{"formula": "AlCaGe5Mn6", "sg": "Cm", "xc": "DFT-r2SCAN", "ρλ along the worst axis [×10⁻¹⁶ Ω m²]": 60.6}
{"formula": "As4La2Pd3Pt", "sg": "P-4m2", "xc": "DFT-r2SCAN", "ρλ along the worst axis [×10⁻¹⁶ Ω m²]": 48.4}